First-principles data

At the GGA-PBEsol level, trigonal SrMg2P2O8 (space group P-3) shows a lowest optical phonon frequency at Γ (imaginary shown as negative) of 70.48 cm^-1, a ⟨ε_∞⟩ of 2.485, a polarization-averaged long-wavelength refractive index of 1.577 and a birefringence (n_e − n_o) of 0.004.
At the PET-OMat-S (machine-learned potential) level, orthorhombic BAl3N3P (space group Amm2) shows a lowest optical phonon frequency at Γ (imaginary shown as negative) of 195.9 cm^-1.
According to HSE, rhombohedral La2AsTe (space group R-3m) has a lowest optical phonon frequency at Γ (imaginary shown as negative) of 99.03 cm^-1.
At the r²SCAN level, monoclinic BeCu2BrCl3 (space group Cm) (-2.4% biaxial strain in the (010) plane) shows a lowest optical phonon frequency at Γ (imaginary shown as negative) of 51.34 cm^-1.
At the PET-OMat-S (machine-learned potential) level, Sr3STe2 (space group I4/mmm) shows a lowest optical phonon frequency at Γ (imaginary shown as negative) of 42.65 cm^-1.
According to MACE-MPA-0 (machine-learned potential), hexagonal YPtGe (space group P63mc) has a lowest optical phonon frequency at Γ (imaginary shown as negative) of 66.53 cm^-1.
At the MACE-MPA-0 (machine-learned potential) level, tetragonal ScTaCoZn (space group P4mm) shows a lowest optical phonon frequency at Γ (imaginary shown as negative) of 81.01 cm^-1.
At the GGA-PBEsol level, orthorhombic Ga4NSb3 (space group Pmm2) shows a lowest optical phonon frequency at Γ (imaginary shown as negative) of 28.84 cm^-1.
At the MACE-MPA-0 (machine-learned potential) level, tetragonal PtPdNi2Si2 (space group P4mm) shows a lowest optical phonon frequency at Γ (imaginary shown as negative) of 100.8 cm^-1.
At the r²SCAN level, cubic W (space group Pm-3n) (-0.5% uniaxial strain along [110]) shows a lowest optical phonon frequency at Γ (imaginary shown as negative) of 100.6 cm^-1.
According to rVV10, InSbSeTe2 (space group C2/m) (+3% uniaxial strain along [010]) has a lowest optical phonon frequency at Γ (imaginary shown as negative) of 37.72 cm^-1.
According to GGA-PBEsol, trigonal CsMgRhCl6 (space group P312) has a lowest optical phonon frequency at Γ (imaginary shown as negative) of 43.71 cm^-1, a ⟨ε_∞⟩ of 3.154, a polarization-averaged long-wavelength refractive index of 1.776 and a birefringence (n_e − n_o) of -0.170.
According to r²SCAN, tetragonal Pt2AuAl (space group P4/mmm) has a lowest optical phonon frequency at Γ (imaginary shown as negative) of 91.94 cm^-1.
According to PET-OMat-S (machine-learned potential), monoclinic ordered Ba0.5Ca0.5N2 (space group C2) (-1% biaxial strain in the (001) plane) has a lowest optical phonon frequency at Γ (imaginary shown as negative) of 111.6 cm^-1.
At the PET-OMat-S+D3(BJ) (machine-learned potential) level, rhombohedral CsBiSTe (space group R3m) shows a lowest optical phonon frequency at Γ (imaginary shown as negative) of 43.86 cm^-1, a lattice thermal conductivity (κ_xx + κ_yy + κ_zz)/3 at 300 K of 1.427 W/m·K, a lattice thermal conductivity perpendicular to the c axis at 300 K of 1.514 W/m·K, a lattice thermal conductivity κ_L along c at 300 K of 1.254 W/m·K and a mean phonon thermal conductivity κ_ph at 300 K, excluding phonon-isotope scattering of 1.430 W/m·K.
According to GAM, orthorhombic Ni2CuAl3 (space group Cmmm) has a lowest optical phonon frequency at Γ (imaginary shown as negative) of 86.42 cm^-1.
At the r²SCAN+rVV10 level, tetragonal WOI4 (space group I4/m) shows a lowest optical phonon frequency at Γ (imaginary shown as negative) of 33.21 cm^-1.
At the r²SCAN level, half-Heusler TiIrAs shows a lowest optical phonon frequency at Γ (imaginary shown as negative) of 201.4 cm^-1, a lattice thermal conductivity (κ_xx + κ_yy + κ_zz)/3 at 300 K of 25.54 W/m·K and a mean phonon thermal conductivity κ_ph at 300 K, excluding phonon-isotope scattering of 25.93 W/m·K.
At the GGA-PBEsol level, monoclinic Au2ZnSnSTe3 (space group Cm) shows a lowest optical phonon frequency at Γ (imaginary shown as negative) of 17.40 cm^-1.
At the GGA-PBEsol level, Mo2GaC MAX phase (-2% uniaxial strain along [1-100]) shows a lowest optical phonon frequency at Γ (imaginary shown as negative) of 79.70 cm^-1.
According to PET-MAD-S 1.6 (machine-learned potential), monoclinic SnPbSi2CGe3 (space group Cm) has a lowest optical phonon frequency at Γ (imaginary shown as negative) of 49.58 cm^-1.
According to HSE, tetragonal Rb2CuF5 (space group P4/mmm) (remark: not the ground state) has a lowest optical phonon frequency at Γ (imaginary shown as negative) of 62.90 cm^-1.
At the GGA-PBEsol level, B2 AgCd (+1.5% biaxial strain in the (001) plane) shows a lowest optical phonon frequency at Γ (imaginary shown as negative) of 132.8 cm^-1.
At the GGA-PBEsol level, tetragonal SrZrPt2 (space group P4/mmm) shows a lowest optical phonon frequency at Γ (imaginary shown as negative) of 73.56 cm^-1, a ρ_ab (phonon-limited, 300 K) of 14.69 μΩ cm, a c-axis ρ_e-ph at 300 K of 24.93 μΩ cm, an electron-phonon coupling strength λ of 0.293 and an electron MFP at 300 K of 8.852 nm.